First-principles data

At the r2SCAN+D3(BJ) level, monoclinic AuCl3 (space group P21/c) (at p = 2 GPa) shows a longest Cl–neighbour distance in the first coordination sphere of 2.346 Å and a relative volume change of -10.21 %.